Simulation summary

C₈H₁₈N₄O₄ (space group P2₁/c); r2SCAN+rVV10; 2p-projected electron count per N site in the occupied bands: 2.6; mean energy of the filled nitrogen 2p states measured from the valence band edge: -5.48 eV
Mg₂Ge₃O₈ (space group Pmn2₁); HSE06; average volume per atom: 10.2 Å3/atom
Ba₂In₃Bi₄ (space group Cmce); r2SCAN+rVV10; computed E_gap: 0.00 eV
Rb2AcBiS4 (space group P2/m); DD-RSH-CAM; computed Eg^dir: 3.337 eV
Cu2IrGa (space group F-43m); r²SCAN; 3d-projected local density of states at the Fermi level per eV per copper atom: 0.14; 5d-projected local density of states at the Fermi level per eV per iridium atom: 0.57; 4s-projected local density of states at the Fermi level per eV per gallium atom: 0.050; 4p-projected local density of states at the Fermi level per eV per gallium atom: 0.27
LaY2ScIn4 (space group R-3m); r²SCAN; 3d-projected electron count per Sc site in the occupied bands: 1.8; centre of gravity of the occupied Sc 3d states with respect to the Fermi energy: -1.46 eV; 5s-projected electron count per In site in the occupied bands: 1.2; centre of gravity of the occupied In 5s states with respect to the Fermi energy: -5.74 eV; 5p-projected electron count per In site in the occupied bands: 2.2; centre of gravity of the occupied In 5p states with respect to the Fermi energy: -2.10 eV
Ti₄Mn₃Rh (space group Pmmm); r²SCAN; Rh atomic magnetic moment μ(Rh): 0.09 Bohr magnetons
Ag₂Mg₂TeO₆ (space group C2/m); r²SCAN; average on-site force constant of Ag: 122 N/m; average on-site force constant of Mg: 173 N/m; average on-site force constant of Te: 751 N/m; average on-site force constant of O: 232 N/m
LiSb₃O₄Br₂ (space group Amm2); HSE06; computed lowest direct bandgap: 3.50 eV; computed band-gap energy (incl. SOC): 2.43 eV; computed Eg^dir (with SOC): 3.42 eV
ZnBeGe2N4 (space group I-4), Be vacancy; r2SCAN with HSE06 band edges (remark: further charges may be stable); unpaired electron count at charge -1: 1; unpaired electron count at charge -2: 0.00
Zr4SnSiC2 (space group P-6m2); r²SCAN; centre of gravity of the occupied Si 3p states with respect to the Fermi energy: -2.61 eV; 2p-projected electron count per C site in the occupied bands: 3.3; centre of gravity of the occupied C 2p states with respect to the Fermi energy: -3.29 eV
Sc₂S (space group P4/nmm); HISS (remark: without LO-TO splitting); highest Γ-point phonon frequency: 346 1/cm
TaNb₂In (space group P4/mmm); r²SCAN; 5d-projected local density of states at the Fermi level per eV per tantalum atom: 0.43; 4d-projected local density of states at the Fermi level per eV per niobium atom: 0.61; 5s-projected local density of states at the Fermi level per eV per indium atom: 0.015; 5p-projected local density of states at the Fermi level per eV per indium atom: 0.20
HfPd₉Bi₂ (space group P4/mmm), Nᵢ⁰ center, 24-atom supercell, referenced to the pure elements; optB88-vdW; formation energy: 0.79 eV
La₂WTe₆O₁₈ (space group P3c1); r2SCAN+rVV10; me* (DOS): 3.3 m_e; conduction band effective density of states Nc at 300 K: 1.5e+20 cm⁻³; energy difference between the first and second conduction bands: 0.00 eV; effective mass (holes): 3.8 m_e; m*_DOS,h: 4.8 m_e; Nv at 300 K: 2.6e+20 cm⁻³
Y₂MnO₄(AsO₄) (space group I4̄m2); r2SCAN+U; electron effective mass: 11.00 m_e